Simulation summary

compound, space group, case, method, remark, result
beta-indium monoselenide, -, conduction electrons, HSE06 with spin–orbit coupling, -, Seebeck coefficient at 900 K (doping 1e+18 per cm³) -381 μV/K; Seebeck coefficient at 900 K (doping 1e+19 per cm³) -195 μV/K; Seebeck coefficient at 900 K (doping 1e+20 per cm³) -84 μV/K
antimony sulfobromide, Pnma, mobile holes (h⁺), r²SCAN with spin–orbit coupling, -, Seebeck coefficient at 900 K (doping 1e+18 per cm³) 783 μV/K; Seebeck coefficient at 900 K (doping 1e+19 per cm³) 585 μV/K; Seebeck coefficient at 900 K (doping 1e+20 per cm³) 389 μV/K; Seebeck coefficient at 900 K (doping 1e+21 per cm³) 205 μV/K
SmBi2O4I, P4/mmm, mobile holes (h⁺), HSE06 hybrid DFT, -, Seebeck coefficient at 900 K (doping 1e+18 per cm³) 730 μV/K; Seebeck coefficient at 900 K (doping 1e+19 per cm³) 532 μV/K; Seebeck coefficient at 900 K (doping 1e+20 per cm³) 335 μV/K; Seebeck coefficient at 900 K (doping 1e+21 per cm³) 156 μV/K
NiPt2Se6, C2/m, electrons, HSE06 with spin–orbit coupling, -, Seebeck coefficient at 900 K (doping 1e+18 per cm³) -90 μV/K; Seebeck coefficient at 900 K (doping 1e+19 per cm³) -99 μV/K; Seebeck coefficient at 900 K (doping 1e+20 per cm³) -164 μV/K; Seebeck coefficient at 900 K (doping 1e+21 per cm³) -132 μV/K
intermetallic BaMg2Sn2, P4/nmm, mobile holes (h⁺), r²SCAN with spin–orbit coupling, "The undoped crystal's own electrons and holes change the coefficient by 10 μV/K or more up to 10²¹ per cm³ at 300 K, up to 10²¹ at 600 K and up to 10²¹ at 900 K, and the second set's often at heavier doping and lower temperature too. Those values, of which some even have their sign reversed, hang on the overlap, and on giving electrons and holes the same relaxation time. r2SCAN can close a real gap. HSE06 gives these bands no gap", Seebeck coefficient at 900 K (doping 1e+18 per cm³) -1 μV/K; Seebeck coefficient at 900 K (doping 1e+19 per cm³) -1 μV/K
Ba2GeAs2, P2_1/c, conduction electrons, r²SCAN with spin–orbit coupling, "The undoped crystal's own electrons and holes change the coefficient by 10 μV/K or more up to 10¹⁸ per cm³ at 600 K and up to 10¹⁹ at 900 K, and the second set's often at heavier doping and lower temperature too. Those values hang on the gap, and on giving electrons and holes the same relaxation time. r2SCAN usually makes a gap too narrow. HSE06 gives these bands a gap of 0.91 eV", Seebeck coefficient at 900 K (doping 1e+18 per cm³) -257 μV/K; Seebeck coefficient at 900 K (doping 1e+19 per cm³) -415 μV/K; Seebeck coefficient at 900 K (doping 1e+20 per cm³) -266 μV/K; Seebeck coefficient at 900 K (doping 1e+21 per cm³) -78 μV/K
Sr6ScGa(BO3)6, R-3, holes, r²SCAN with spin–orbit coupling, "The holes are so heavy that they may hop rather than move in bands, which the calculation assumes", Seebeck coefficient at 900 K (doping 1e+18 per cm³) 870 μV/K; Seebeck coefficient at 900 K (doping 1e+19 per cm³) 672 μV/K; Seebeck coefficient at 900 K (doping 1e+20 per cm³) 473 μV/K; Seebeck coefficient at 900 K (doping 1e+21 per cm³) 273 μV/K
magnesium beryllium telluride MgBeTe2, P-4m2, mobile holes (h⁺), r²SCAN with spin–orbit coupling, -, Seebeck coefficient at 900 K (doping 1e+18 per cm³) 650 μV/K; Seebeck coefficient at 900 K (doping 1e+19 per cm³) 453 μV/K; Seebeck coefficient at 900 K (doping 1e+20 per cm³) 270 μV/K; Seebeck coefficient at 900 K (doping 1e+21 per cm³) 125 μV/K
double perovskite Sr2CaUO6, -, conduction electrons, r²SCAN with spin–orbit coupling, "The electrons are so heavy that they may hop rather than move in bands, which the calculation assumes", Seebeck coefficient at 900 K (doping 1e+18 per cm³) -813 μV/K; Seebeck coefficient at 900 K (doping 1e+19 per cm³) -615 μV/K; Seebeck coefficient at 900 K (doping 1e+20 per cm³) -416 μV/K; Seebeck coefficient at 900 K (doping 1e+21 per cm³) -212 μV/K
lead phosphide PbP7, P2_1/c, conduction electrons, HSE06 with spin–orbit coupling, -, Seebeck coefficient at 900 K (doping 1e+18 per cm³) -667 μV/K; Seebeck coefficient at 900 K (doping 1e+19 per cm³) -500 μV/K; Seebeck coefficient at 900 K (doping 1e+20 per cm³) -305 μV/K; Seebeck coefficient at 900 K (doping 1e+21 per cm³) -124 μV/K
BaGeTeO6, P312, conduction electrons, r²SCAN with spin–orbit coupling, -, Seebeck coefficient at 900 K (doping 1e+18 per cm³) -552 μV/K; Seebeck coefficient at 900 K (doping 1e+19 per cm³) -355 μV/K; Seebeck coefficient at 900 K (doping 1e+20 per cm³) -172 μV/K
niobium rhodium germanide NbRhGe, F-43m, mobile holes (h⁺), HSE06 with spin–orbit coupling, -, Seebeck coefficient at 900 K (doping 1e+18 per cm³) 807 μV/K; Seebeck coefficient at 900 K (doping 1e+19 per cm³) 617 μV/K; Seebeck coefficient at 900 K (doping 1e+20 per cm³) 421 μV/K; Seebeck coefficient at 900 K (doping 1e+21 per cm³) 240 μV/K